First-principles data

PBE predicts that NaLi3C2O6 in C2/m has a unit-cell volume (24 atoms) of 276.1 Å³ and a volume per atom of 11.51 Å³. BLYP predicts that Ni5SiP in P4/mmm has a unit cell volume (7 atoms) of 83.24 Å³ and a volume per atom of 11.89 Å³. HSE06 predicts that Mg3CdGe8 in R-3m has a cell volume (hexagonal axes, 36 atoms) of 771.7 Å³. revPBE gives karrooite (MgTi₂O₅) in No. 63 a cell volume of 379.8 Å³, a number of formula units Z of 4 and a volume per atom of 11.87 Å³.